Compound & Space group & Theory & Result \\
\hline
CaZn$_{2}$Ge$_{2}$ & C2/m & GGA-PBEsol & cell volume V 187.8 Å³; number of formula units Z 2 \\
Hf$_{2}$ZnH$_{2}$ & I4/mmm & r²SCAN & cell volume V (Z = 2) 122.9 Å³; volume per atom 12.29 Å³ \\
chalcopyrite CdSnP$_{2}$ & I$\bar{4}$2d & rev-vdW-DF2 & cell volume V (Z = 4) 411.4 Å³ \\
PbZnS$_{2}$ & R$\bar{3}$m & rev-vdW-DF2 & cell volume V (hexagonal axes) 611.3 Å³; number of formula units Z 6; volume per atom 25.47 Å³ \\
BaPdSi$_{2}$ & R$\bar{3}$m & r²SCAN & cell volume V (hexagonal axes) 271.0 Å³; number of atoms in the cell 12 \\
BeMnN2 & P6_3/mmc & GGA-PBEsol & cell volume V 56.21 Å³; number of atoms in the cell 8; volume per atom 7.027 Å³ \\
Ca$_{2}$ScAsS$_{2}$ & I4/mmm & r²SCAN & cell volume V (12 atoms) 265.4 Å³ \\
SrB$_{6}$ & Pm$\bar{3}$m & MS0 & cell volume V 73.41 Å³; number of atoms in the cell 7 \\
Sc$_{2}$MgSe$_{4}$ & R3m & SCAN+rVV10 & cell volume V (hexagonal axes, Z = 3) 546.4 Å³; volume per atom 26.02 Å³ \\
CoNiAl$_{5}$ & R3m & PET-OMat-S (machine-learned potential) & cell volume V (hexagonal axes, 21 atoms) 296.4 Å³ \\
Ta$_{3}$W$_{5}$ & Im$\bar{3}$m & PET-MAD-S 1.6 (machine-learned potential) & cell volume V (16 atoms) 265.9 Å³ \\
LaSeO$_{3}$F & P2$_{1}$/m & HSE & cell volume V 235.5 Å³; number of formula units Z 2 \\
Ga$_{7}$AlAs$_{8}$ & P$\bar{4}$m2 & MACE-MPA-0 (machine-learned potential) & cell volume V 377.6 Å³; number of formula units Z 1; volume per atom 23.60 Å³ \\
PtS$_{2}$Cl$_{2}$ & C2/m & r2SCAN+D3(BJ) & cell volume V 207.5 Å³; number of formula units Z 2; volume per atom 20.75 Å³ \\
Rh$_{4}$IrPtCu$_{6}$ & Cm & HSE & cell volume V 313.3 Å³; number of formula units Z 2 \\
FeNi$_{5}$ & C2/m & r²SCAN & cell volume V (12 atoms) 128.6 Å³; volume per atom 10.72 Å³ \\
LaFeTeO$_{6}$ & P$\bar{3}$1c & r2SCAN+U & cell volume V 245.2 Å³; number of atoms in the cell 18; volume per atom 13.62 Å³ \\
double perovskite Bi$_{2}$FeCrO$_{6}$ & - & r²SCAN & cell volume V (hexagonal axes) 366.0 Å³; number of formula units Z 3 \\
Sc$_{2}$LiGa$_{2}$ & P4/mbm & r2SCAN+rVV10 & cell volume V (Z = 2) 190.5 Å³; volume per atom 19.05 Å³ \\
TiPdCuIn & F$\bar{4}$3m & BEEF-vdW & cell volume V 262.5 Å³; number of atoms in the cell 16; volume per atom 16.41 Å³ \\
Mo4SSe7 & P3m1 & PBE+D3(BJ) & cell volume V 232.6 Å³; number of atoms in the cell 12 \\
Fe$_{2}$Co$_{3}$PdNi$_{2}$ & Pmm2 & EAM (force field) & cell volume V 94.00 Å³; number of formula units Z 1 \\
Ga$_{4}$PN$_{2}$Sb & R3m & PET-OMAD-S (machine-learned potential) & cell volume V (hexagonal axes, Z = 3) 403.7 Å³ \\
YNiIn & P$\bar{6}$2m & r2SCAN+rVV10 & cell volume V (9 atoms) 177.8 Å³; volume per atom 19.76 Å³ \\